DFT results

[r²SCAN+U] V6Cu7O19 [P-1]: mean Bader charge on copper atoms = 0.93 e, mean Bader charge on vanadium atoms = 2.30 e, mean Bader charge on oxygen atoms = -1.07 e
[r2SCAN] AuZrB [Cmcm]: mean Bader charge on zirconium atoms = 1.69 e, mean Bader charge on gold atoms = -0.73 e, mean Bader charge on boron atoms = -0.96 e
[r2SCAN] Sc5Ge2Te2 [Cmce]: mean Bader charge on scandium atoms = 1.44 e, mean Bader charge on germanium atoms = -2.05 e, mean Bader charge on tellurium atoms = -1.55 e
[r2SCAN] Rh3YC [Pm-3m]: mean Bader charge on yttrium atoms = 1.74 e, mean Bader charge on rhodium atoms = -0.32 e, mean Bader charge on carbon atoms = -0.79 e
[r²SCAN+rVV10] AuFr2Br7 [I4/mmm]: mean Bader charge on francium atoms = 0.88 e, mean Bader charge on gold atoms = 0.50 e, mean Bader charge on bromine atoms = -0.32 e
[r2SCAN] Pd3IrSr2Sb4 [P-4m2]: mean Bader charge on strontium atoms = 1.44 e, mean Bader charge on iridium atoms = -1.00 e, mean Bader charge on palladium atoms = -0.67 e, mean Bader charge on antimony atoms = 0.03 e
[r2SCAN] In2Pd3As [Cmcm]: mean Bader charge on palladium atoms = -0.43 e, mean Bader charge on indium atoms = 0.65 e, mean Bader charge on arsenic atoms = -0.01 e
[r²SCAN+U] CrFe2O5 [Cmcm]: mean Bader charge on iron atoms = 1.93 e, mean Bader charge on chromium atoms = 2.10 e, mean Bader charge on oxygen atoms = -1.19 e
[r2SCAN] Mg4In5Al [P4/m]: mean Bader charge on magnesium atoms = 1.44 e, mean Bader charge on indium atoms = -0.94 e, mean Bader charge on aluminum atoms = -1.05 e
[r2SCAN] Co3Ir [Pnma]: mean Bader charge on cobalt atoms = 0.22 e, mean Bader charge on iridium atoms = -0.65 e
[r2SCAN] La3In5O12 [Ia-3d]: mean Bader charge on lanthanum atoms = 2.20 e, mean Bader charge on indium atoms = 1.87 e, mean Bader charge on oxygen atoms = -1.33 e
[r2SCAN] CoHf2P [P2_1/m]: mean Bader charge on hafnium atoms = 1.54 e, mean Bader charge on cobalt atoms = -1.44 e, mean Bader charge on phosphorus atoms = -1.64 e